Calculated properties

| Formula | Space group | Case | Functional | Result |
|---|---|---|---|---|
| LaHBr2 | #194 | holes | r²SCAN + spin-orbit coupling | S (900 K, doping 1e+18 cm⁻³) 793 uV/K; S (900 K, doping 1e+19 cm⁻³) 594 uV/K; S (900 K, doping 1e+20 cm⁻³) 396 uV/K; S (900 K, doping 1e+21 cm⁻³) 194 uV/K |
| BaPrAgSe2S | Cmcm | - | r²SCAN+rVV10 shifted to the HSE06 gap | static index of refraction (electronic only) 2.54; clamped-ion dielectric permittivity ε(∞) 6.48; real part of the complex refractive index at 589 nm 2.75; optical anisotropy Δn in the long-wavelength limit 0.058; birefringence Δn at 589 nm 0.085; direct absorption onset at α = 1 μm⁻¹ 2.56 eV |